compound & space group & case & method & polarization anisotropy of the absorption onset [eV] & abs. coeff. (589 nm) [per μm] & theoretical maximum solar cell efficiency for a film 500 nm thick [%] & electronic contribution to the relative permittivity at the independent-particle level & constringence \\
\hline
orthorhombic Zn$_{2}$MgO$_{3}$ & Cmc2$_{1}$ & gap: HSE06, wavelength: 589, thickness: 500 & r²SCAN with independent particles and HSE06's gap & 0.03 & 0.00 & 1.5 & 3.30 & 22.6 \\